DFT results

- LiCaTmF6 (P4_2nm), antisite Ca on the Tm sublattice (Ca_Tm): r2SCAN with HSE06 band edges (remark: further charges may be stable; 4f levels left out) transition level above valence band (0/-1) 2.97 eV, transition level below conduction band (0/-1) 6.28 eV
- Ca4(CN2)N2 (Pnma), native Ca interstitial (Ca_i): HSE06 hybrid DFT (remark: further charges may be stable) transition level above valence band (+2/0) 1.56 eV, transition level below conduction band (+2/0) 1.23 eV
- m-zirconium(IV) oxide, vacancy-Ti pair (V_Zr–Ti_Zr): HSE06 hybrid DFT (remark: some electrons of Ti_Zr–v_Zr(-5) may be the host's own; Ti_Zr–v_Zr(-5) may not be converged; Ti_Zr–v_Zr can rearrange into a lower defect) transition level above valence band (-4/-5) 4.77 eV, transition level below conduction band (-4/-5) 0.43 eV
- monoclinic Cu2SiS3, substitutional Al impurity at the Si site (Al_Si): r2SCAN with HSE06 band edges transition level above valence band (0/-1) 0.18 eV, transition level below conduction band (0/-1) 2.27 eV